- defect pyrochlore TcPbO3: r²SCAN (remark: without LO-TO splitting) maximum zone-center phonon frequency (no LO-TO splitting) 673 cm-1
- Al4GeO8 (C2/m), N-for-O substitution, Wyckoff site 4i, x = 0.44, y = 0, z = 0.08: r2SCAN with HSE06 band edges (remark: further charges may be stable) zero-phonon transition energy for electron capture by the q = 0 defect 3.04 eV, Franck–Condon relaxation energy on electron trapping by the 0 charge state 1.36 eV, mean phonon energy ħω for electron capture at q = 0 76 meV, lower bound on the HR factor for electron capture at charge 0 17.9, classical CC-diagram barrier to nonradiative electron trapping by a defect of charge 0 0.52 eV, peak emission energy Eem for electron capture at charge 0 (if radiative) 1.68 eV
- La5Ag4Cd (P4/mmm), +2% biaxial strain in the (001) plane: GGA-PBEsol mean atomic volume 27.0 Å³ per atom
- Y4IrSi3 (Pmm2): r²SCAN single-crystal elastic constant C11 148 GPa, single-crystal elastic constant C12 77.7 GPa, single-crystal elastic constant C13 66.5 GPa, single-crystal elastic constant C22 145 GPa, single-crystal elastic constant C23 57.8 GPa, single-crystal elastic constant C33 160 GPa
- triclinic bismuth nickelate, temperature: 300: r2SCAN+U (remark: without scattering by spins) lattice thermal conductivity along the most conductive direction at room temperature (BTE, r2SCAN+U) 3.90 W/(m K), r2SCAN+U BTE mean phonon thermal conductivity at room temperature neglecting phonon-isotope scattering 3.24 W/(m K), BTE-calculated LTC along the a axis at room temperature using r2SCAN+U 3.55 W/(m K), r2SCAN+U phonon thermal conductivity in the b direction at room temperature from the Boltzmann transport equation 2.99 W/(m K), κL along c at room temperature (r2SCAN+U, phonon BTE) 3.11 W/(m K)
- AlZnIrLa (R3m): r²SCAN magnetization 0.031 T, spin polarisation at the Fermi level -20 %
- Hg2F5 (P-1): r2SCAN shifted to the HSE06 gap theoretical blueshift of the absorption onset from the bandgap 0.03 eV, direct absorption edge (α = 10 μm⁻¹) 1.79 eV, direct absorption coefficient at 589 nm 2.9 per μm, ideal solar cell efficiency for a 0.5 μm thick absorber with direct absorption only 28.8 %
- MgBa2B2S6 (C2/m), holes: r2SCAN with spin–orbit coupling S (900 K, doping 1e+18 cm⁻³) 702 μV K⁻¹, S (900 K, doping 1e+19 cm⁻³) 504 μV K⁻¹, S (900 K, doping 1e+20 cm⁻³) 307 μV K⁻¹, S (900 K, doping 1e+21 cm⁻³) 122 μV K⁻¹
- SnZr3N (Cmcm): r²SCAN mean atomic volume 18.4 Å³ per atom
- Rb2Ag2SnTe4 (Fmm2): PBEsol, with HSE06's band energies acoustic phonon contribution to electron resistivity (to the nearest 5%) 10 %, momentum relaxation time τm of electrons 26 fs, best-axis electron mobility from a full-matrix-element calculation 120 cm²/(V s), thermopower magnitude at an electron density of 10¹⁸ cm⁻³ from the same model 370 μV K⁻¹, electron density-of-states effective mass (HSE06) 0.42 mₑ, acoustic-phonon share of the inverse hole mobility 1/μh (nearest 5%) 10 %
- ZnGeCl4 (P21/c): HSE formation energy -1.04 eV per atom
- Pt2RhCaB (P4/mmm): r²SCAN 400–700 nm absorption cross section per volume of a sphere in water in the small-particle limit 15 μm²/μm³, 700–1350 nm absorption cross section per volume of a sphere in water in the small-particle limit 3.1 μm²/μm³